First-principles data

formula & space group & theory & bulk modulus [GPa] \\
\hline
Ba$_{3}$Sr$_{4}$In & P4/mmm & r²SCAN & 13 \\
In$_{5}$P$_{3}$Te$_{3}$ & Pmm2 & r²SCAN & 43 \\
MgZrSc$_{5}$Sn & Amm2 & r²SCAN & 65 \\
Sc$_{8}$BiSbSe$_{6}$ & Cmmm & GGA-PBEsol & 82 \\
SrPdIn & Pnma & r2SCAN+rVV10 & 62 \\
SrTaN$_{2}$ & R$\bar{3}$m & r²SCAN & 197 \\
Zr8Rh4Cu4InSn7 & P2 & r²SCAN & 124 \\
Rb$_{2}$SO$_{2}$F$_{4}$ & I4/mmm & GGA-PBEsol & 20 \\
Ba2Cu3O6 & P2/m & r²SCAN & 80 \\
GaAlAsP & I2$_{1}$2$_{1}$2$_{1}$ & r²SCAN & 81 \\
zinc-blende ZnPo & - & GAM & 27 \\
Fe$_{2}$Pd$_{3}$Cu & P4/mmm & r²SCAN & 175 \\
Sr$_{5}$Bi$_{2}$O$_{2}$ & P4/mmm & GGA-PBEsol & 46 \\
Mn$_{7}$InN$_{2}$ & P4/mmm & r2SCAN+rVV10 & 113 \\
SrAuScS3 & P21/m & r²SCAN & 55 \\
Rh$_{2}$NbSn & I4/mmm & r²SCAN & 213 \\
CrWCu$_{8}$ & P2/m & GGA-PBEsol & 188 \\
UVN$_{2}$ & Pnma & r²SCAN & 217 \\
alpha-BeSO$_{4}$ & - & r²SCAN & 36 \\
Mg$_{8}$V$_{5}$O$_{16}$ & P$\bar{1}$ & r2SCAN+U & 148 \\
Li$_{3}$YBi$_{2}$ & P$\bar{3}$m1 & r²SCAN & 42 \\
HgCd$_{2}$S$_{3}$ & I$\bar{4}$m2 & PET-OMAD-S (machine-learned potential) & 60 \\
CsLiSe & P4/nmm & GGA-PBEsol & 21 \\
Mg$_{4}$Pt$_{2}$PdAg & R$\bar{3}$m & PET-OMat-S (machine-learned potential) & 96 \\
CuAsTe & Pnma & r2SCAN+rVV10 & 63 \\
La$_{3}$RhIr & C2/m & r²SCAN & 56 \\
Y$_{6}$MnAs$_{2}$ & P$\bar{6}$2m & r2SCAN+rVV10 & 64 \\
Hf$_{4}$CoNiP$_{2}$ & Pm & r²SCAN & 170 \\
Pt$_{2}$PdGe & C2/m & r²SCAN & 188 \\
Y$_{3}$PtAl$_{3}$Si$_{2}$ & P$\bar{6}$2m & r²SCAN & 104 \\
Ni$_{2}$MnTe$_{3}$ & P6$_{3}$/mmc & r²SCAN & 62 \\
TlTaF$_{8}$ & P$\bar{1}$ & r2SCAN+rVV10 & 12 \\